Simulation summary

[DFT (r2SCAN)] PbInPt2La2Ge2 (Immm, orthorhombic): net magnetic moment μ = 0.0 μB/atom